{"compound": "As3SeSn4(105) surface", "space_group": "I4/mmm", "method": "r²SCAN", "surface energy [J m-2]": 0.4}
{"compound": "F2Ga2O4Si", "space_group": "Pnma", "method": "r²SCAN", "rms vibrational amplitude of Ga in the a direction at 298 K [Å]": 0.060, "b-axis RMS displacement of Ga at 298 K [Å]": 0.058, "root mean square atomic displacement (Ga, ∥ c, 298 K) [Å]": 0.063, "rms vibrational amplitude of Si in the a direction at 298 K [Å]": 0.054, "b-axis RMS displacement of Si at 298 K [Å]": 0.055, "root mean square atomic displacement (Si, ∥ c, 298 K) [Å]": 0.053}
{"compound": "IrMnO4", "space_group": "I41md", "method": "Meep, on r²SCAN+rVV10 with the gap of HSE06", "wire-grid polarisation extinction ratio for 365 nm light [dB]": 22.1, "WGP transmission T (λ = 365 nm) [%]": 66}
{"compound": "PdSeO3", "space_group": "C2/m", "system": "Pd vacancy, in equilibrium with the phases into which the crystal would decompose", "method": "r²SCAN+rVV10 with HSE06 band edges", "defect formation energy with EF halfway between the VBM and CBM [eV]": 2.31}
{"compound": "cobalt dioxide (CoO2)", "space_group": "Pnnm", "method": "r²SCAN", "max. atomic moment [Bohr magnetons]": 0.55, "magnetization [T]": 0.46, "magnitude of the spin polarization at the Fermi level [%]": 100, "E(lowest non-FM order) − E(FM) [meV per magnetic atom]": 77}
{"compound": "Ge0.31Se0.46S0.23 glass", "method": "r²SCAN+rVV10", "remark": "a learned potential made the glass", "ε∞": 5.39, "static dielectric constant": 7.32}
{"compound": "CuS4Sn2Tl", "space_group": "Cmcm", "method": "r²SCAN", "principal component of the electric field gradient at the thallium site [×10²¹ V/m²]": 7.51, "Tl quadrupolar asymmetry parameter ηQ": 0.51, "principal component of the electric field gradient at the copper site [×10²¹ V/m²]": 3.10, "Cu quadrupolar asymmetry parameter ηQ": 0.60, "absolute value of eQV_zz/h at the copper nucleus [MHz]": 16.5, "highest ν_NQR(Cu) [MHz]": 8.73}
{"compound": "CuNi3", "space_group": "P-6m2", "method": "r²SCAN", "maximum spin moment within an atomic sphere [Bohr magnetons]": 0.81}
{"compound": "CuKTe", "space_group": "P63/mmc", "system": "at T = 300 K", "method": "r²SCAN+rVV10", "percentage ratio of third-order to harmonic forces under classical thermal sampling": 26, "four-phonon percentage of the total scattering rate of heat-carrying phonons": 13, "wave-like tunneling share of κL in percent": 2}
{"compound": "Co2Ge3RhSc3(010) surface", "space_group": "Amm2", "system": "thickness t = 22.1 Å", "method": "HISS", "calculated energy gap [eV]": 0.0}
{"compound": "La2ZrRh4Sb3", "space_group": "P-4m2", "system": "neutral Sb vacancy (4-fold site), 30-atom cell, from the pure elements", "method": "HSE06", "remark": "doubtful: it includes the strain energy of another functional's geometry", "formation energy E_f [eV]": 4.4}
{"compound": "Cd3HgTe4", "space_group": "P-43m", "system": "tellurium on the cadmium site, in the growth limit that most favours this defect", "method": "r²SCAN+rVV10 with HSE06 band edges", "remark": "further charges may be stable", "defect formation energy with EF halfway between the VBM and CBM [eV]": 1.49}